| crystal | space group | theory | result |
|---|---|---|---|
| Na5MoO5 | No. 12 | r2SCAN+U | distance to the next valence band of its spin 1.25 eV |
| MnAu2(CN)8·8H2O | P-1 | r2SCAN+rVV10 | distance to the next valence band of its spin 0.13 eV; distance to the valence top of the other spin 2.68 eV |
| Fr2AgPuBr6 | Fm-3m | r2SCAN+rVV10 | distance to the next valence band of its spin 0.00 eV; distance to the valence top of the other spin 1.00 eV |
| Ba4LaRu3O12 | No. 12 | r²SCAN | distance to the next valence band of its spin 0.26 eV |
| MgMn2(PO4)2F2 | No. 2 | r2SCAN+U | distance to the next valence band of its spin 0.06 eV |
| Cs3CuMn2Cl9 | No. 12 | r2SCAN+U+rVV10 | distance to the next valence band of its spin 0.21 eV |
| Zr3(AsO4)4(O2)2 | No. 2 | r²SCAN | distance to the next valence band of its spin 0.00 eV |
| Ba2CuTeS5 | No. 36 | r2SCAN+rVV10 | distance to the next valence band of its spin 0.00 eV |
| LaMnN2 | Pmmn | r²SCAN | distance to the next valence band of its spin 0.00 eV |
| Sm6IrO12 | No. 148 | r²SCAN | distance to the next valence band of its spin 0.01 eV |
| Rb2BiUTe4 | No. 10 | r2SCAN+rVV10 | distance to the next valence band of its spin 0.01 eV |
| Na2NiGaO4 | No. 10 | r2SCAN+U | distance to the next valence band of its spin 0.43 eV; distance to the valence top of the other spin 0.42 eV |